First-principles data

orthorhombic Y6Rh5Cu in Cmmm, orthorhombic / DFT (r2SCAN) / mean Y Bader volume: 14.8 Å3 / mean Rh Bader volume: 26.1 Å3 / mean Cu Bader volume: 21.4 Å3
Li2HfO3 in C2/m / r²SCAN+rVV10 / formation energy: -3.1 eV per atom; vs measured: Li2HfO3 (monoclinic, C2/c): formation enthalpy = -1774 kJ/mol (298 K)
orthorhombic Ca3Zn2In in Cmmm, orthorhombic / DFT (r2SCAN) / plasma frequency: 5.46 eV / root-mean-square Fermi velocity: 7.39 ×10⁵ m/s / product of resistivity and mean free path: 13.2 ×10⁻¹⁶ Ω m² / minimum unscreened plasma frequency: 5.25 eV / ω_p,max: 5.57 eV / product of bulk resistivity and mean free path (ρ_0λ) along the optimal axis: 12.2 ×10⁻¹⁶ Ω m²
monoclinic NaFeV2O7 in C2, monoclinic / r²SCAN+U / largest local spin moment inside an integration sphere: 4.02 μ_B
cubic K4HgGa12Sb4P6 in I-43m, cubic / hybrid DFT (HSE06) / calculated electronic band gap: 1.4 eV
tetragonal Ba2MgAg2 in P4/mbm, tetragonal / DFT (r2SCAN) / hyperbolic bandwidth: 0.00 eV / average interband ε₂ between 800 and 2500 nm: 32
tetragonal Sr2ZrRuO6 in I4/m, tetragonal / DFT (PBEsol) / magnetic moment: 0.2 μB/atom
La2VPt3Si4 in P-4m2 / DFT (r2SCAN) / formation energy: -1.1 eV per atom
Fm-3m Ag(100) on C2/m In2Si2O7(110) / r²SCAN+rVV10 (remark: this method failed a lab check: work of separation) / work of separation: 1.01 J/m²
Li2InAlS4 in I-4 / MACE-MPA-0 (machine-learned potential) / elastic constant C44: 33.41 GPa / Γ-point frequency of the computational cell's topmost phonon branch: 404.9 cm^-1 / Poisson's ratio ν_H in the Hill approximation: 0.283 / v_L (polycrystal): 5.151 km s⁻¹ / isotropic aggregate V_S: 2.832 km s⁻¹ / Debye temperature from elastic wave velocities: 336.7 K
C12H33F12N6NaO12Si2 in P-1 / hybrid DFT (HSE06) / calculated electronic band gap: 6.2 eV
Ca2WO5 in C2, (001) surface, 21.5 Å film / hybrid DFT (HSE06) / calculated minimum direct band gap: 5.204 eV